DFT results

- Pd3AuBi8 (R-3): r2SCAN+rVV10 unit-cell volume (hexagonal axes) 936.7 Å³, number of atoms in the cell 36
- Zr2NbAu (P4/mmm): SCAN unit cell volume (4 atoms) 78.47 Å³, volume per atom 19.62 Å³
- Ca2IrSi (R3m): r²SCAN conventional cell volume (hexagonal axes) 333.5 Å³, number of formula units Z 3, volume per atom 27.79 Å³
- In3AlP4 (R-3m): PET-OMAD-S (machine-learned potential) unit cell volume (hexagonal axes, 24 atoms) 460.7 Å³
- FeGa2S4 (I-42m): r²SCAN conventional cell volume 294.0 Å³, number of atoms in the cell 14
- ScZrF7 (Cmcm): r2SCAN+rVV10 volume of the unit cell 556.6 Å³, number of atoms in the cell 36, volume per atom 15.46 Å³
- Cs2SeF6 (P-3m1): r²SCAN unit-cell volume 171.3 Å³, number of atoms in the cell 9
- TiV2NiSi2 (R-3m): r²SCAN volume of the conventional unit cell (hexagonal axes) 279.3 Å³, number of formula units Z 3
- NaBiS2 (R-3m): GGA-PBEsol cell volume (hexagonal axes, 12 atoms) 281.6 Å³
- EuCO3 (R3m): MACE-MPA-0 (machine-learned potential) volume of the unit cell (hexagonal axes) 198.0 Å³, number of formula units Z 3
- Mn3FeCoGe3 (P6322): GGA-PBEsol unit-cell volume (16 atoms) 200.9 Å³
- fluorite CdF2: AM05 volume of the unit cell 158.0 Å³, number of atoms in the cell 12
- Ti4NbC3N2 (Immm): r²SCAN cell volume V (20 atoms) 202.2 Å³
- K2CuNbSe4 (Fddd): r2SCAN+rVV10 unit cell volume (Z = 8) 1816 Å³
- SnSi3Ge4 (P-43m): PET-OMat-S (machine-learned potential) unit cell volume 189.8 Å³, number of atoms in the cell 8
- Ti2SiGe (Pmmm): PET-MAD-S 1.6 (machine-learned potential) volume of the conventional unit cell 60.60 Å³, number of formula units Z 1